HfFeZn₂ (Cmcm)
functional: DFT (r2SCAN)
Bader partial charge averaged over Hf sites: 1.48 e
Bader partial charge averaged over Fe sites: -0.50 e
Bader partial charge averaged over Zn sites: -0.49 e

BaSr3Bi2O (I4mm)
functional: r²SCAN+rVV10
calculated smallest direct gap: 1.04 eV
calculated band gap with SOC: 0.52 eV

TlPdPS₄ (I4/mcm)
functional: r²SCAN+SOC
spin splitting of the valence band: 0.00 meV
spin-splitting coefficient α_VB: 0.00 eV Å
conduction-band spin splitting: 0.00 meV
conduction band spin splitting parameter α_c: 0.00 eV Å

K5PuO6 (C2/m)
functional: DFT (r2SCAN)
electron effective mass along a direction 4° from [101̄]: 21 m_e
electron effective mass along a direction 2° from [101]: 30 m_e

C3H5BrCuN3S (P21/c)
functional: r²SCAN+rVV10
Pugh's ductility index (B/G): 2.60
longitudinal sound velocity v_L: 3.12 km s⁻¹
transverse elastic wave velocity v_t: 1.57 km s⁻¹
average sound velocity: 1.76 km s⁻¹
Θ_D: 228 K
glass limit of κ_lat: 0.66 W/mK

CmH₂I (R3̄m)
functional: r²SCAN+rVV10
E_hull: 0.0 meV per atom
atomisation energy per atom: 3.55 eV atom⁻¹
volumetric mass density: 8.41 g/cm^3
total moment μ_tot: 0.00 μB per formula unit
formation energy with SOC: -0.966 eV atom⁻¹

AgBSe₂ (P2₁)
functional: hybrid DFT (HSE06)
calculated VBM–CBM gap: 1.52 eV

Ca₂Al₂Hf₂O₉ (Pbcn), F atom occupying an O lattice site, 8d (0.01, 0.23, 0.93), at the defect's most favourable chemical potentials
functional: r²SCAN with HSE06 band edges
remark: further charges may be stable
charge-state +1 formation energy (E_F at the VB maximum): -3.75 eV
charge-state 0 formation energy (E_F at the VB maximum): 1.85 eV
charge-state -1 formation energy (E_F at the VB maximum): 7.77 eV

NbS₂ (R3̄m)
functional: r²SCAN+rVV10
formation energy from the elements: -1.18 eV atom⁻¹
expt.: NbS2 (phase not stated): formation enthalpy -356 kJ/mol (298.15 K)

Cs₂RbVOF₅ (I4mm)
functional: hybrid DFT (HSE06)
largest absolute integrated magnetization in any V atomic sphere: 0.74 μ_B

Ru₂MoGa (Fm3̄m)
functional: DFT (r2SCAN)
ħω_p: 2.53 eV
RMS Fermi velocity: 2.61 ×10⁵ m/s
bulk resistivity × electron mean free path: 20.7 ×10⁻¹⁶ Ω m²

InBi₃ (C222)
functional: r²SCAN+rVV10
principal component of the electric field gradient at the indium site: 3.17 ×10²¹ V/m²
η_Q(In): 0.64
In quadrupolar coupling magnitude: 59.1 MHz
highest ν_NQR(In): 9.52 MHz